DFT results

crystal	symmetry	case	functional	remark	result
MgCdO2	Cm	interstitial O	r2SCAN with HSE06 band edges	-	transition level above valence band (+1/0) 0.71 eV; transition level below conduction band (+1/0) 1.71 eV
Cd2TeSe	P-4m2	N on Se's site	HSE06 hybrid DFT	-	transition level above valence band (0/-1) 0.06 eV; transition level below conduction band (0/-1) 1.29 eV
ZrSiO4	I41/amd	P on Si's site next to a vacancy of O	r2SCAN meta-GGA	-	transition level above valence band (+3/+1) 1.50 eV; transition level above valence band (+1/0) 4.55 eV; transition level above valence band (0/-1) 4.80 eV; transition level above valence band (-1/-3) 4.77 eV
ordered Ge0.1875Si0.8125	P1, no. 1	H_{i}	HSE06 hybrid DFT	-	transition level above valence band (+1/-1) 0.70 eV; transition level below conduction band (+1/-1) 0.41 eV
Ba2 Si1	Pnma, no. 62	Ba_{i}	r2SCAN with HSE06 band edges	further charges may be stable	transition level above valence band (+2/+1) 0.29 eV; transition level below conduction band (+2/+1) 0.01 eV; transition level above valence band (+1/0) 0.30 eV; transition level below conduction band (+1/0) 0.00 eV
Ba1 O2 Zn1	P3121, no. 152	Li_{Zn}	DD-RSH-CAM	further charges may be stable	transition level above valence band (+1/-1) 1.67 eV; transition level below conduction band (+1/-1) 3.77 eV
orthorhombic GeSe	-	Al_{Ge}	HSE06 hybrid DFT	-	transition level above valence band (+1/0) 0.61 eV; transition level below conduction band (+1/0) 0.75 eV
Al4 Ge1 O8	C2/m, no. 12	Sb_{Ge}	r2SCAN with HSE06 band edges	-	transition level above valence band (+1/-1) 4.75 eV; transition level below conduction band (+1/-1) 1.20 eV
Cd3 S2 Se1	Fdd2, no. 43	In_{Cd}, 16b site (0.01, 0.08, 0.5)	HSE06 hybrid DFT	-	transition level above valence band (+1/0) 1.87 eV; transition level below conduction band (+1/0) 0.02 eV
C9H5N3	P21/c, no. 14	O_{N}, 4e Wyckoff site, (x, y, z) = (0.27, 0.08, 0.11)	r2SCAN+rVV10 with HSE06 band edges	further charges may be stable	transition level above valence band (+1/0) 1.25 eV; transition level below conduction band (+1/0) 1.88 eV
Cd2 Hg1 S3	Cmc21, no. 36	F_{S}, 4a (0, 0.17, 0.62)	HSE06 hybrid DFT	-	transition level above valence band (+1/0) 1.60 eV; transition level below conduction band (+1/0) 0.01 eV
O25 P6 Si5	R-3, no. 148	Si_{i}	DD-RSH-CAM	further charges may be stable	transition level above valence band (-1/-2) 9.05 eV; transition level below conduction band (-1/-2) 1.87 eV; transition level above valence band (-2/-3) 10.42 eV; transition level below conduction band (-2/-3) 0.49 eV